We ran LDA on Sr3Ga2S6 (I4/mmm) and found that its DOS within ~0.4 eV of E_F is 0.166 states/eV per atom.

We ran PBEsol on CrWSi4C6 (No. 156) (+2.4% biaxial strain in the (0001) plane) and found that its DOS within ~0.4 eV of E_F is 0.251 states/eV per atom, its spin polarization near the Fermi level is 13.63 %, its maximum site-projected spin moment is 1.887 μ_B and its ⟨σ_∥⟩ (tension positive) is 11.19 GPa.

When CuAu-I-type MnPt (+1.6% uniaxial strain along [001]) is calculated with r2SCAN+rVV10 (remark: doubtful: the run may have ended in a false, metastable or unconverged electronic or spin state), the DOS within ~0.4 eV of E_F is 0.352 states/eV per atom and the maximum site-projected spin moment is 4.002 μ_B. Experiment gives unstrained MnPt (P4/mmm) an ordered moment of 4.3 μB (for Mn, atomically ordered).

We ran PBEsol on cupric oxide (No. 88) and found that its DOS within ~0.4 eV of E_F is 0.471 states/eV per atom.

We ran r²SCAN on substitutional lithium on the silver site (Li_Ag) in Ag2Au4Pd5 (No. 2) (1 in 6) and found that its DOS within ~0.4 eV of E_F is 0.557 states/eV per atom.

When Al9CoRuW (No. 146) is calculated with LDA, the DOS within ~0.4 eV of E_F is 0.395 states/eV per atom, the spin polarization near the Fermi level is -30.25 % and the maximum site-projected spin moment is 0.820 μ_B.

We ran LDA on BiSnAu2 (No. 156) and found that its DOS within ~0.4 eV of E_F is 0.409 states/eV per atom.

We ran r²SCAN on ZnVHf2 (No. 123) and found that its DOS within ~0.4 eV of E_F is 1.284 states/eV per atom.